DFT results

crystal, theory, formation energy [eV per atom]
L21 GeRu2V, rev-vdW-DF2, -0.3